Computed values

| Compound | Space group | Case | Method | Seebeck coefficient at 600 K (doping 1e+18 per cm³) [μV/K] | Seebeck coefficient at 600 K (doping 1e+19 per cm³) [μV/K] | Seebeck coefficient at 600 K (doping 1e+20 per cm³) [μV/K] | Seebeck coefficient at 600 K (doping 1e+21 per cm³) [μV/K] |
|---|---|---|---|---|---|---|---|
| orthorhombic Ca₂BiO₂(AsO₄) | Cmc2₁ | n-type carriers | HSE06 + SOC | -648 | -450 | -254 | -70 |